Crystal; Space group; Method; Phonon-limited TCR at 300 K [% per K]
tetragonal Ca2ScPt7P3; I-4m2; Ziman's formula (on r2SCAN's electron-phonon coupling, with PBEsol's spin-orbit correction); 0.367